First-principles data

Crystal, Space group, Functional, Result
AgInMn₂Te₄, No. 121, DFT-PBEsol, unit cell volume (16 atoms) 492.0 Å³
CdHg4S2Se3, Imm2, r2SCAN0, unit cell volume (20 atoms) 548.2 Å³
YSc3Au2, Pmc21, DFT-r2SCAN, volume of the unit cell 270.5 Å³; number of formula units Z 2
Ag₂Th, No. 191, DFT-PBEsol, cell volume V 65.96 Å³; number of formula units Z 1
Pb3BeSSe3, Cm, MACE-MPA-0 (machine-learned potential), cell volume 458.6 Å³; number of formula units Z 2
Fe₃PPd, No. 221, SCAN, unit cell volume 73.00 Å³; number of formula units Z 1; volume per atom 14.60 Å³
Pd4GeSi, P-6m2, DFT-PBEsol, unit-cell volume 85.38 Å³; number of formula units Z 1
Ba₃Mo₂O₉, No. 15, DFT-HSE06, volume of the unit cell (Z = 4) 823.2 Å³; volume per atom 14.70 Å³
MoB4, Immm, DFT-r2SCAN, unit-cell volume (Z = 2) 84.91 Å³; volume per atom 8.491 Å³
Y2ZrN2, R-3m, rVV10, "cell volume (hexagonal axes, 15 atoms) 258.9 Å³"
Ga2AlAs3, I-4m2, PET-OMat-S (machine-learned potential), volume of the conventional unit cell (12 atoms) 284.6 Å³; volume per atom 23.72 Å³
GaS₉SbSm₄, No. 41, r2SCAN+rVV10, volume of the conventional unit cell 2717 Å³; number of formula units Z 8
BaAl2TiO6, R32, DFT-PBEsol, unit cell volume (hexagonal axes) 319.5 Å³; number of atoms in the cell 30; volume per atom 10.65 Å³
diamond-cubic Ge, Fd-3m, GFN1-xTB (tight binding), conventional cell volume (8 atoms) 195.1 Å³; volume per atom 24.38 Å³
ordered Hf₀.₇₅Ti₀.₂₅N, No. 221, DFT-r2SCAN, cell volume V 88.67 Å³; number of atoms in the cell 8
AlCa₂CoO₅, No. 1, r2SCAN+U, volume of the conventional unit cell (18 atoms) 211.5 Å³